DFT results

Task: estimate the DFT (PBEsol) result for PbCrS2 (P4/nmm) (remark: another spin order may be lower).
Answer: magnetic moment 3.65 μB/formula unit

Task: estimate the r2SCAN+rVV10 result for BaMnSe2 (Pnma).
Answer: magnetic moment 0.00 μB/formula unit

Q: What does DFT (r2SCAN) give for K2Ta3O4F9 (P-6m2)?
A: The magnetic moment is 0.00 μB/formula unit.

Q: What does DFT (r2SCAN) give for Zn4B6O13 (I-43m)?
A: The magnetic moment is 0.00 μB/formula unit.

Task: estimate the DFT (PBE) result for Mn2CoAu (P4/mmm) (remark: not the ground state).
Answer: magnetic moment 8.91 μB/formula unit

Task: estimate the DFT (r2SCAN) result for NaZnAlS3 (Pmn2_1).
Answer: magnetic moment 0.00 μB/formula unit

Task: estimate the r2SCAN+U result for GaAl2CrO6 (R3).
Answer: magnetic moment 0.00 μB/formula unit

Task: estimate the TASK result for K2VBr6 (C2/m).
Answer: magnetic moment 1.00 μB/formula unit

Q: What does DFT (r2SCAN) give for BaNd2CuO5 (P4/mbm) (remark: 4f moments left out; the magnetic order is undecided)?
A: The magnetic moment is 1.00 μB/formula unit.

Task: estimate the r2SCAN0 result for zircon-type ScAsO4 (I4_1/amd).
Answer: magnetic moment 0.00 μB/formula unit

Task: estimate the DFT (r2SCAN) result for Ca3Zn (Cmcm) (remark: the magnetic order is undecided).
Answer: magnetic moment 0.29 μB/formula unit

Task: estimate the r2SCANh result for BaB5O7N (P2_1).
Answer: magnetic moment 0.00 μB/formula unit